Computed values

crystal & symmetry & method & remark & result \\
\hline
Y3Au5 & P-62m & DFT-HSE06 & - & unit cell volume 177.7 Å³; number of atoms in the cell 8 \\
Sb$_2$Te$_2$O$_7$ & C2/m & DFT-PBEsol & - & unit cell volume (22 atoms) 347.6 Å³ \\
TiNbGe2Si2 & F222 & vdW-DF & - & unit cell volume (24 atoms) 390.4 Å³ \\
Sr$_4$SeTe$_3$ & Cmmm & DFT-r2SCAN & - & unit cell volume 576.6 Å³; number of atoms in the cell 16 \\
Mg$_7$Se$_5$Te$_2$ & R3m & DFT-PBEsol & - & unit cell volume (hexagonal axes) 1179 Å³; number of atoms in the cell 42 \\
Sn2TeSe & P4/mmm & DFT-PBE & - & unit cell volume 121.4 Å³; number of atoms in the cell 4 \\
rhombohedral germanium selenide & R3m & PET-MAD-S 1.6 (machine-learned potential) & doubtful: it relaxed to a cell whose proportions differ from the given one's by over 8% & unit cell volume (hexagonal axes, 6 atoms) 141.4 Å³ \\
ScGa$_2$AlO$_6$ & R3 & DFT-PBEsol & - & unit cell volume (hexagonal axes, 30 atoms) 299.5 Å³; volume per atom 9.982 Å³ \\
Au6GeBi2 & P-3m1 & DFT-r2SCAN & - & unit cell volume 186.8 Å³; number of formula units Z 1 \\
LaCrTeO$_6$ & P$\bar{3}$1c & r2SCAN+U & - & unit cell volume (18 atoms) 241.6 Å³ \\
Ba2CuAu & R3m & r2SCAN+rVV10 & - & unit cell volume (hexagonal axes, Z = 3) 447.1 Å³ \\
CaScSe$_2$ & R$\bar{3}$m & DFT-r2SCAN & - & unit cell volume (hexagonal axes) 273.6 Å³; number of formula units Z 3 \\